B1 H1 Tc2 (space group P6_3/mmc)
functional: r2SCAN meta-GGA
conventional cell volume: 73.44 Å³
number of atoms in the cell: 8

SnSTe (space group F-43m)
functional: PW91
unit cell volume (48 atoms): 1427 Å³

MgSe (space group I-43m)
functional: DFT (PBEsol)
volume of the conventional unit cell (Z = 8): 527.6 Å³
volume per atom: 32.98 Å³

rock-salt PbTe (space group Fm-3m)
functional: DFT (PBE)
cell volume: 286.8 Å³
number of atoms in the cell: 8

Au2 Bi1 Ga1 Gd2 (space group P-6m2)
functional: SevenNet-0 (machine-learned potential)
volume of the unit cell: 142.9 Å³
number of atoms in the cell: 6

Hf2 Ru3 Zr1 (space group P4/mmm)
functional: r2SCAN meta-GGA
unit cell volume: 102.0 Å³
number of formula units Z: 1

Al1 Ca3 (space group Pm-3m)
functional: DFT-LDA
unit cell volume (Z = 1): 120.6 Å³

Ga1 In5 P6 (space group C2/m)
functional: DFT (PBEsol)
volume of the unit cell: 477.9 Å³
number of formula units Z: 2
volume per atom: 19.91 Å³